First-principles data

crystal  symmetry  functional  result
TaNb2W3Mo6  Immm  r2SCAN meta-GGA  bare Drude plasma energy 7.23 eV; lowest principal unscreened plasma frequency 7.14 eV; lowest plasmon excitation energy 11.39 eV; quasi-static Q_LSPR (−ε1/ε2) at 633 nm 0.14; αs (opaque sample) 35 %; visible light transmittance of a 10 nm film 20 %
Li2V6O13  C2/m  r2SCAN+U  bare Drude plasma energy 0.84 eV; lowest principal unscreened plasma frequency 0.17 eV; lowest plasmon excitation energy 0.58 eV; extent of the optically clear region above the plasmon energy 0.28 eV; αs (opaque sample) 81 %; visible light transmittance of a 10 nm film 76 %
Cr2NiRh2  C2/m  r2SCAN meta-GGA  bare Drude plasma energy 2.83 eV; lowest principal unscreened plasma frequency 2.56 eV; lowest plasmon excitation energy 9.73 eV; quasi-static Q_LSPR (−ε1/ε2) at 633 nm 0.36; αs (opaque sample) 30 %; visible light transmittance of a 10 nm film 11 %
Sr2Ca3Pt2  C2/m  r2SCAN meta-GGA  bare Drude plasma energy 2.28 eV; lowest principal unscreened plasma frequency 2.03 eV; lowest plasmon excitation energy 7.08 eV; quasi-static Q_LSPR (−ε1/ε2) at 633 nm 0.56; αs (opaque sample) 42 %; visible light transmittance of a 10 nm film 46 %
ordered Pd3Ga0.5Al0.5  P4/mmm  r2SCAN meta-GGA  bare Drude plasma energy 4.91 eV; lowest principal unscreened plasma frequency 4.73 eV; quasi-static Q_LSPR (−ε1/ε2) at 633 nm 0.04; αs (opaque sample) 38 %; visible light transmittance of a 10 nm film 14 %; spectral width of the indefinite-permittivity range 0.00 eV
Sr2Pd3Al5  Ibam  r2SCAN meta-GGA  bare Drude plasma energy 3.39 eV; lowest principal unscreened plasma frequency 2.94 eV; lowest plasmon excitation energy 12.72 eV; quasi-static Q_LSPR (−ε1/ε2) at 633 nm 1.1; αs (opaque sample) 33 %; visible light transmittance of a 10 nm film 40 %
Sc5Zn4Ga  P4/mmm  r2SCAN meta-GGA  bare Drude plasma energy 3.88 eV; lowest principal unscreened plasma frequency 3.41 eV; lowest plasmon excitation energy 13.56 eV; αs (opaque sample) 47 %; visible light transmittance of a 10 nm film 26 %; spectral width of the indefinite-permittivity range 0.00 eV
MgPd3Pt2  P21/m  r2SCAN meta-GGA  bare Drude plasma energy 5.01 eV; lowest principal unscreened plasma frequency 3.71 eV; lowest plasmon excitation energy 21.86 eV; quasi-static Q_LSPR (−ε1/ε2) at 633 nm 0.75; αs (opaque sample) 28 %; visible light transmittance of a 10 nm film 25 %
BaZnIn3  I4mm  r2SCAN meta-GGA  bare Drude plasma energy 4.94 eV; lowest principal unscreened plasma frequency 3.93 eV; lowest plasmon excitation energy 10.62 eV; quasi-static Q_LSPR (−ε1/ε2) at 633 nm 0.10; αs (opaque sample) 39 %; visible light transmittance of a 10 nm film 20 %
Ti2Fe2Rh2InGa  P-4m2  r2SCAN meta-GGA  bare Drude plasma energy 2.80 eV; lowest principal unscreened plasma frequency 2.73 eV; lowest plasmon excitation energy 14.43 eV; αs (opaque sample) 46 %; visible light transmittance of a 10 nm film 21 %; spectral width of the indefinite-permittivity range 0.00 eV
ordered Ta0.5Nb0.5B2  Immm  r2SCAN meta-GGA  bare Drude plasma energy 8.41 eV; lowest principal unscreened plasma frequency 8.04 eV; lowest plasmon excitation energy 23.63 eV; quasi-static Q_LSPR (−ε1/ε2) at 633 nm 0.77; αs (opaque sample) 23 %; visible light transmittance of a 10 nm film 22 %
TiRhCu  C2/c  r2SCAN meta-GGA  bare Drude plasma energy 3.18 eV; lowest principal unscreened plasma frequency 2.75 eV; lowest plasmon excitation energy 12.28 eV; αs (opaque sample) 45 %; visible light transmittance of a 10 nm film 15 %; spectral width of the indefinite-permittivity range 0.00 eV
CaTa4Se8  R-3m  r2SCAN meta-GGA  bare Drude plasma energy 3.34 eV; lowest principal unscreened plasma frequency 1.02 eV; lowest plasmon excitation energy 19.28 eV; quasi-static Q_LSPR (−ε1/ε2) at 633 nm 0.07; αs (opaque sample) 55 %
Na2MnOsO6  I4/m  r2SCAN+U  bare Drude plasma energy 2.91 eV; lowest principal unscreened plasma frequency 2.33 eV; lowest plasmon excitation energy 4.22 eV; extent of the optically clear region above the plasmon energy 0.00 eV; αs (opaque sample) 68 %; visible light transmittance of a 10 nm film 47 %
RhPt5In2  Pbam  r2SCAN meta-GGA  bare Drude plasma energy 4.58 eV; lowest principal unscreened plasma frequency 4.52 eV; lowest plasmon excitation energy 22.62 eV; quasi-static Q_LSPR (−ε1/ε2) at 633 nm 0.01; αs (opaque sample) 37 %; visible light transmittance of a 10 nm film 14 %
Sr2CaPd3As4  P-4m2  r2SCAN meta-GGA  bare Drude plasma energy 3.25 eV; lowest principal unscreened plasma frequency 1.62 eV; lowest plasmon excitation energy 12.49 eV; quasi-static Q_LSPR (−ε1/ε2) at 633 nm 0.15; αs (opaque sample) 50 %; visible light transmittance of a 10 nm film 57 %
Sc2Ni2Cu  P4/mbm  r2SCAN meta-GGA  bare Drude plasma energy 4.14 eV; lowest principal unscreened plasma frequency 4.04 eV; lowest plasmon excitation energy 13.01 eV; quasi-static Q_LSPR (−ε1/ε2) at 633 nm 0.26; αs (opaque sample) 37 %; visible light transmittance of a 10 nm film 24 %
W4Rh5Zn  P4/mmm  r2SCAN meta-GGA  bare Drude plasma energy 6.36 eV; lowest principal unscreened plasma frequency 5.18 eV; αs (opaque sample) 36 %; visible light transmittance of a 10 nm film 12 %; spectral width of the indefinite-permittivity range 0.00 eV; average interband ε₂ between 800 and 2500 nm 30
Ca3CuZn  C2/m  r2SCAN meta-GGA  bare Drude plasma energy 3.78 eV; lowest principal unscreened plasma frequency 2.82 eV; lowest plasmon excitation energy 10.17 eV; quasi-static Q_LSPR (−ε1/ε2) at 633 nm 1.9; αs (opaque sample) 26 %; visible light transmittance of a 10 nm film 55 %
TiV4Mo  F-43m  r2SCAN meta-GGA  bare Drude plasma energy 3.21 eV; lowest plasmon excitation energy 10.53 eV; αs (opaque sample) 37 %; visible light transmittance of a 10 nm film 10 %; average interband ε₂ between 800 and 2500 nm 48
AgRh2Te4  Fd-3m  r2SCAN+rVV10  bare Drude plasma energy 2.69 eV; lowest plasmon excitation energy 17.52 eV; αs (opaque sample) 54 %; visible light transmittance of a 10 nm film 27 %; average interband ε₂ between 800 and 2500 nm 16
Ba2Rh2Sn  C2/c  r2SCAN meta-GGA  bare Drude plasma energy 2.48 eV; lowest principal unscreened plasma frequency 1.88 eV; lowest plasmon excitation energy 10.56 eV; quasi-static Q_LSPR (−ε1/ε2) at 633 nm 0.00; αs (opaque sample) 48 %; visible light transmittance of a 10 nm film 29 %
Sr2Ni2In3  C2/m  r2SCAN meta-GGA  bare Drude plasma energy 3.54 eV; lowest principal unscreened plasma frequency 2.85 eV; lowest plasmon excitation energy 11.22 eV; quasi-static Q_LSPR (−ε1/ε2) at 633 nm 0.17; αs (opaque sample) 43 %; visible light transmittance of a 10 nm film 30 %
VRu2Be  P4/mmm  r2SCAN meta-GGA  bare Drude plasma energy 5.34 eV; lowest principal unscreened plasma frequency 4.04 eV; lowest plasmon excitation energy 14.64 eV; αs (opaque sample) 39 %; visible light transmittance of a 10 nm film 10 %; spectral width of the indefinite-permittivity range 0.00 eV
TiSnSe4  P2/m  r2SCAN+rVV10  bare Drude plasma energy 1.94 eV; lowest principal unscreened plasma frequency 1.40 eV; lowest plasmon excitation energy 18.40 eV; αs (opaque sample) 66 %; visible light transmittance of a 10 nm film 52 %; spectral width of the indefinite-permittivity range 0.00 eV
Pd6Au5Sn  Immm  r2SCAN meta-GGA  bare Drude plasma energy 5.55 eV; lowest principal unscreened plasma frequency 5.26 eV; quasi-static Q_LSPR (−ε1/ε2) at 633 nm 0.53; αs (opaque sample) 35 %; visible light transmittance of a 10 nm film 28 %; spectral width of the indefinite-permittivity range 0.00 eV
HfZrCSe  P-3m1  r2SCAN meta-GGA  bare Drude plasma energy 3.07 eV; lowest principal unscreened plasma frequency 2.38 eV; lowest plasmon excitation energy 19.93 eV; quasi-static Q_LSPR (−ε1/ε2) at 633 nm 0.15; αs (opaque sample) 49 %; visible light transmittance of a 10 nm film 42 %
ordered CuTe0.5S0.5  R3m  r2SCAN meta-GGA  bare Drude plasma energy 5.03 eV; lowest principal unscreened plasma frequency 4.36 eV; lowest plasmon excitation energy 3.10 eV; extent of the optically clear region above the plasmon energy 0.00 eV; quasi-static Q_LSPR (−ε1/ε2) at 633 nm 2.2; αs (opaque sample) 32 %
iron platinum (FePt)  C2/m  r2SCAN meta-GGA  bare Drude plasma energy 5.93 eV; lowest principal unscreened plasma frequency 5.15 eV; quasi-static Q_LSPR (−ε1/ε2) at 633 nm 0.30; αs (opaque sample) 36 %; visible light transmittance of a 10 nm film 20 %; spectral width of the indefinite-permittivity range 0.00 eV
ScB2C2  Pbam  r2SCAN meta-GGA  bare Drude plasma energy 4.43 eV; lowest principal unscreened plasma frequency 3.74 eV; lowest plasmon excitation energy 18.28 eV; αs (opaque sample) 57 %; visible light transmittance of a 10 nm film 58 %; spectral width of the indefinite-permittivity range 0.00 eV
PdAuAl2  P4/mmm  r2SCAN meta-GGA  bare Drude plasma energy 7.67 eV; lowest principal unscreened plasma frequency 7.38 eV; lowest plasmon excitation energy 18.10 eV; quasi-static Q_LSPR (−ε1/ε2) at 633 nm 0.29; αs (opaque sample) 30 %; visible light transmittance of a 10 nm film 21 %
MnFeAl2  Cmmm  r2SCAN meta-GGA  bare Drude plasma energy 3.12 eV; lowest principal unscreened plasma frequency 2.86 eV; lowest plasmon excitation energy 17.55 eV; αs (opaque sample) 45 %; visible light transmittance of a 10 nm film 21 %; spectral width of the indefinite-permittivity range 0.00 eV